Calculated properties

We ran SevenNet-0 (machine-learned potential) on ZrZn<sub>3</sub> intermetallic (#221) and found that its volume of the conventional unit cell (4 atoms) is 67.35 Å³.

When chalcopyrite AgInS2 (I-42d) is calculated with PBEsol, the volume of the conventional unit cell is 381.1 Å³, the number of atoms in the cell is 16 and the volume per atom is 23.82 Å³.

We ran r2SCAN+rVV10 on La<sub>2</sub>ZnO<sub>4</sub> (lanthanum zinc oxide) (#139) and found that its volume of the conventional unit cell (Z = 2) is 202.9 Å³.

When PdTe<sub>2</sub> (palladium telluride) (#58) is calculated with optPBE-vdW, the volume of the conventional unit cell is 160.4 Å³, the number of formula units Z is 2 and the volume per atom is 26.74 Å³.

We ran r2SCAN+rVV10 on C<sub>9</sub>H<sub>6</sub>IN (#14) and found that its volume of the conventional unit cell (Z = 4) is 780.6 Å³.

We ran PBEsol on Ga4PBiSb2 (R3m) and found that its volume of the conventional unit cell (hexagonal axes) is 650.3 Å³, its number of atoms in the cell is 24 and its volume per atom is 27.10 Å³.

We ran r2SCAN+rVV10 on NbMo<sub>2</sub>Te<sub>5</sub>I (#160) and found that its volume of the conventional unit cell (hexagonal axes) is 713.3 Å³ and its number of formula units Z is 3.

We ran HISS+SOC on BeAg2PbSe4 (I-4) and found that its volume of the conventional unit cell is 398.9 Å³ and its number of formula units Z is 2.

We ran rigid-ion Morse (force field) on MgZnO2 (P3m1) and found that its volume of the conventional unit cell is 47.37 Å³ and its number of formula units Z is 1.

We ran r2SCAN+rVV10 on AgGa3(NO2)4(NO3)16 (P1) and found that its volume of the conventional unit cell is 972.0 Å³, its number of atoms in the cell is 80 and its volume per atom is 12.15 Å³.

When Nb<sub>3</sub>GeC (#63) is calculated with r²SCAN, the volume of the conventional unit cell is 295.2 Å³ and the number of atoms in the cell is 20.

When NbVC (P3m1) is calculated with PBEsol, the volume of the conventional unit cell (Z = 1) is 36.75 Å³.